crystal  symmetry  system  functional  result
copper(I) dicyanamide  Pnma  (001) in-plane biaxial strain of +2%, no out-of-plane cell relaxation  r²SCAN  mean nearest-neighbor separation 1.296 Å; smallest first-neighbour distance of copper 1.806 Å; longest Cu–X distance (X = first-shell neighbor) 1.809 Å
CrSn2  P6222  +1.5% biaxial strain in the (0001) plane, other dimensions held  GGA-PBEsol  mean nearest-neighbor separation 2.898 Å; smallest first-neighbour distance of tin 2.898 Å; longest Sn–X distance (X = first-shell neighbor) 3.167 Å
Hf2NiTa  P4/mmm  (110) surface, 11.0-Å-thick slab  r²SCAN  mean nearest-neighbor separation 2.690 Å; distance between the top and bottom atomic planes of the slab 8.839 Å; minimum interatomic distance 2.591 Å
Fe-langasite Fe3NbO14Si2Sr3  -  120° magnetic order  GGA-PBEsol  mean nearest-neighbor separation 1.847 Å
Cs2F6RbSc  -  (110)-oriented film, about 13 Å thick, orientation given in the ordered crystal's axes, with chlorine in place of the outermost fluorine  GGA-PBEsol  mean nearest-neighbor separation 2.322 Å; separation of the outermost nuclei along the surface normal 13.25 Å; separation between a replacement atom and the closest atom in the rest of the thin film 2.433 Å
chalcopyrite-type zinc germanium diphosphide  -  (110) in-plane biaxial strain of +1%, no out-of-plane cell relaxation  r²SCAN  mean nearest-neighbor separation 2.352 Å; smallest first-neighbour distance of zinc 2.373 Å; longest Zn–X distance (X = first-shell neighbor) 2.382 Å
Ag3AuBa3  -  (100)-oriented film, about 11 Å thick, orientation given in the ordered crystal's axes, with copper in place of the outermost silver  GGA-PBEsol  mean nearest-neighbor separation 2.963 Å; separation of the outermost nuclei along the surface normal 9.593 Å; separation between a replacement atom and the closest atom in the rest of the thin film 2.559 Å
CuO2Rb  Cmcm  (100) surface, 9.7-Å-thick slab  HSE  mean nearest-neighbor separation 2.042 Å; distance between the top and bottom atomic planes of the slab 7.391 Å; minimum interatomic distance 1.808 Å
Cd2Se3Sn5Te4  Imm2  in the Sn5Zn2Se3Te4 lattice  GGA-PBEsol  mean nearest-neighbor separation 2.921 Å; mean bond length between the Cd site and its 6 nearest neighbours 2.922 Å
AcBi2Li2Na  P-3m1  in the NaLi2AcSb2 lattice  GGA-PBEsol  mean nearest-neighbor separation 2.952 Å; mean bond length between the Bi site and its 10 nearest neighbours 3.167 Å
A-type gadolinium(III) oxide  -  (10-10) in-plane biaxial strain of +1.5%, no out-of-plane cell relaxation  GGA-PBEsol  mean nearest-neighbor separation 2.314 Å; smallest first-neighbour distance of oxygen 2.245 Å; longest O–X distance (X = first-shell neighbor) 2.624 Å
delafossite copper(I) gallium oxide  R-3m  sheared by +2.25% between the [1-100] and [0001] axes  HSE  mean nearest-neighbor separation 1.893 Å; smallest first-neighbour distance of copper 1.859 Å; longest Cu–X distance (X = first-shell neighbor) 1.859 Å
rocksalt yttrium(III) nitride  -  sheared by +3.38% between the [001] and [110] axes  HSE  mean nearest-neighbor separation 2.441 Å; smallest first-neighbour distance of yttrium 2.441 Å; longest Y–X distance (X = first-shell neighbor) 2.441 Å
CsUAuSe3  Cmcm  (110) surface, 8.0 Å film  GGA-PBEsol  mean nearest-neighbor separation 2.713 Å; distance between the top and bottom atomic planes of the slab 6.749 Å; minimum interatomic distance 2.449 Å
AgCu2Al2  P4/mbm  (100) surface, 10.7 Å film  r²SCAN  mean nearest-neighbor separation 2.542 Å; distance between the top and bottom atomic planes of the slab 9.354 Å; minimum interatomic distance 2.475 Å
CaSr4Te5  R-3m  in the Ba4CaTe5 lattice  r²SCAN  mean nearest-neighbor separation 3.454 Å; mean bond length between the Sr site and its 6 nearest neighbours 3.485 Å
potassium dititanate  C2/m  (010) surface, 3.8-Å-thick slab  HSE  mean nearest-neighbor separation 1.918 Å; distance between the top and bottom atomic planes of the slab 3.156 Å; minimum interatomic distance 1.685 Å
Al2As4Ga3P  Cm  (010) surface, 6.0-Å-thick slab  HSE  mean nearest-neighbor separation 2.406 Å; distance between the top and bottom atomic planes of the slab 4.501 Å; minimum interatomic distance 2.324 Å
ScHfAu2  I4/mmm  on the lattice of ScHfIr2  r²SCAN  mean nearest-neighbor separation 2.812 Å; mean bond length between the Au site and its 14 nearest neighbours 2.997 Å
LaYPd2  Fm-3m  on the lattice of LaYAg2  r²SCAN  mean nearest-neighbor separation 3.230 Å; mean bond length between the Pd site and its 8 nearest neighbours 3.230 Å
D022-GaMn3  -  +2% strain along [001], no Poisson relaxation  r²SCAN  mean nearest-neighbor separation 2.668 Å; smallest first-neighbour distance of gallium 2.668 Å; longest Ga–X distance (X = first-shell neighbor) 2.699 Å
B6Hf2Mg  P6/mmm  in the MgNb2B6 lattice  r²SCAN  mean nearest-neighbor separation 1.997 Å; mean bond length between the Hf site and its 12 nearest neighbours 2.444 Å
As4CaIn2Sr2  C2/m  (010) surface, 8.5-Å-thick slab  GGA-PBEsol  mean nearest-neighbor separation 2.753 Å; distance between the top and bottom atomic planes of the slab 7.620 Å; minimum interatomic distance 2.362 Å
Pt4S3Se3Te2  Cm  ultrathin sheet, thickness of 2 layers  r2SCAN+D3(BJ)  mean nearest-neighbor separation 2.489 Å; separation of the outermost nuclei along the surface normal 18.80 Å; avg. interlayer spacing 10.61 Å